DFT (r2SCAN) gives C40 niobium digermanide a worst-axis ρ$_{0λ}$ of 18.1 ×10⁻¹⁶ Ω m².
DFT (r2SCAN) predicts that praseodymium aluminum germanide (Pr$_2$Al$_3$Ge$_4$) (Cmce, #64) has a worst-axis ρ$_{0λ}$ of 54.2 ×10⁻¹⁶ Ω m².
DFT (r2SCAN) gives Ni$_6$Zn$_5$Sn intermetallic (Cmmm, #65) a worst-axis ρ$_{0λ}$ of 13.6 ×10⁻¹⁶ Ω m².
DFT (r2SCAN) gives Ni$_2$CuZn$_9$ intermetallic (P$\bar{1}$, #2) a worst-axis ρ$_{0λ}$ of 13.2 ×10⁻¹⁶ Ω m².
DFT (r2SCAN) predicts that lanthanum copper silicide (LaCu$_5$Si$_3$) (Cmcm, #63) has a worst-axis ρ$_{0λ}$ of 27.3 ×10⁻¹⁶ Ω m².
DFT (r2SCAN) gives Y$_4$CoNi$_3$ intermetallic (Pmm2, #25) a worst-axis ρ$_{0λ}$ of 54.5 ×10⁻¹⁶ Ω m².
DFT (r2SCAN) gives La4CuAg (P4/mmm) a worst-axis ρ$_{0λ}$ of 32.4 ×10⁻¹⁶ Ω m² and a transport spin polarization P$_t$ of -9 %.
DFT (r2SCAN) predicts that AgZn$_8$Ga$_5$ intermetallic (I$\bar{4}$, #82) has a worst-axis ρ$_{0λ}$ of 19.0 ×10⁻¹⁶ Ω m².
DFT (r2SCAN) predicts that Pd6Cu2In (C2/m) has a worst-axis ρ$_{0λ}$ of 16.8 ×10⁻¹⁶ Ω m².
DFT (r2SCAN) predicts that tantalum vanadium antimonide (TaVSb$_4$) (Cm, #8) has a worst-axis ρ$_{0λ}$ of 139 ×10⁻¹⁶ Ω m².
DFT (r2SCAN) predicts that Ca$_2$Ir$_3$CuSn$_4$ intermetallic (P$\bar{4}$m2, #115) has a worst-axis ρ$_{0λ}$ of 28.2 ×10⁻¹⁶ Ω m².
DFT (r2SCAN) predicts that CaY$_2$Pt intermetallic (Cmcm, #63) has a worst-axis ρ$_{0λ}$ of 34.9 ×10⁻¹⁶ Ω m² and a transport spin polarization P$_t$ of -9 %.
DFT (r2SCAN) predicts that scandium cobalt germanide (ScCo$_2$Ge$_4$) (Pnma, #62) has a worst-axis ρ$_{0λ}$ of 168 ×10⁻¹⁶ Ω m².
DFT (r2SCAN) predicts that SrCu$_2$Ga intermetallic (R$\bar{3}$m, #166) has a worst-axis ρ$_{0λ}$ of 47.3 ×10⁻¹⁶ Ω m².
DFT (r2SCAN) predicts that Y$_4$Au$_9$Al$_{13}$ intermetallic (P$\bar{6}$m2, #187) has a worst-axis ρ$_{0λ}$ of 29.5 ×10⁻¹⁶ Ω m².
DFT (r2SCAN) predicts that Y$_6$Pt$_2$In intermetallic (Immm, #71) has a worst-axis ρ$_{0λ}$ of 42.9 ×10⁻¹⁶ Ω m².
DFT (r2SCAN) predicts that Nb$_4$W$_3$ intermetallic (Cm, #8) has a worst-axis ρ$_{0λ}$ of 10.3 ×10⁻¹⁶ Ω m².
DFT (r2SCAN) predicts that nickel indium antimonide (Ni$_6$InSb) (Pmm2, #25) has a worst-axis ρ$_{0λ}$ of 15.4 ×10⁻¹⁶ Ω m².
DFT (r2SCAN) gives VPd$_4$Cu intermetallic (Pmmm, #47) a worst-axis ρ$_{0λ}$ of 18.7 ×10⁻¹⁶ Ω m².
DFT (r2SCAN) predicts that lanthanum platinum zinc germanide (LaPtZnGe$_2$) (P4/nmm, #129) has a worst-axis ρ$_{0λ}$ of 50.4 ×10⁻¹⁶ Ω m².
r²SCAN+rVV10 predicts that TaTe4 (P4/mcc) has a worst-axis ρ$_{0λ}$ of 70.7 ×10⁻¹⁶ Ω m².
DFT (r2SCAN) gives Tb$_2$Ni$_2$In intermetallic (P4/mbm, #127) a worst-axis ρ$_{0λ}$ of 17.4 ×10⁻¹⁶ Ω m².
DFT (r2SCAN) gives calcium iridium germanide (CaIr$_4$Ge$_2$) (P4$_2$/mnm, #136) a worst-axis ρ$_{0λ}$ of 25.8 ×10⁻¹⁶ Ω m².
DFT (r2SCAN) gives PdAu3 (Pmmn) a worst-axis ρ$_{0λ}$ of 12.1 ×10⁻¹⁶ Ω m².